DFT results

Q: What does r2SCAN+rVV10 give for URb<sub>2</sub>O<sub>2</sub>I<sub>4</sub> in C2/m?
A: The electrons per atom (filled shells, O 2p) is 4.2, the band centre from the valence band top (filled shells, O 2p) is -3.73 eV, the electrons per atom (filled shells, I 5p) is 5.4 and the band centre from the valence band top (filled shells, I 5p) is -1.15 eV.

Q: What does DFT (r2SCAN) give for PdCm2O4 in Cmce?
A: The formation energy is -2.7 eV per atom.

Task: estimate the HSE06 + spin-orbit coupling result for electrons in RbPO2F2 in Pnma.
Answer: Seebeck coefficient at 600 K (doping 1e+18 per cm³) -501 μV/K, Seebeck coefficient at 600 K (doping 1e+19 per cm³) -306 μV/K and Seebeck coefficient at 600 K (doping 1e+20 per cm³) -129 μV/K

Q: What does HSE06+D3(BJ) give for a 2D sheet of MoNbSe<sub>3</sub>Te in Pmn2<sub>1</sub> (thickness of 3 layers)?
A: The density of states within about 0.2 eV of the Fermi level is 0.526 states/eV per atom.

Q: What does r2SCAN+rVV10 give for C<sub>11</sub>H<sub>18</sub>Cl<sub>2</sub>N<sub>4</sub>OZn in P-1?
A: The energy above hull is 139 meV/atom, the cohesive energy is 4.43 eV/atom and the density is 1.69 g/cm³.

Q: What does RPA give for HfPtSn in F-43m (on the r2SCAN structure) (remark: from white Sn)?
A: The formation energy is -1.1 eV per atom.

Task: estimate the r2SCAN+U result for BaCr2VO6 in Cmc21.
Answer: calculated band gap 1.4 eV

Task: estimate the DFT (r2SCAN) result for Mo<sub>2</sub>Nb<sub>2</sub>TlRbO<sub>12</sub> in R3m.
Answer: calculated band gap 1.5 eV